First-principles data

crystal  method  r²SCAN fraction of the positive part of CTE(300 K) compensated by modes with γi < 0 [%]  r2SCAN thermal pressure coefficient in the high-temperature limit [MPa/K]
Na₆MgCl₈ Suzuki phase  DFT-r2SCAN  1  2.45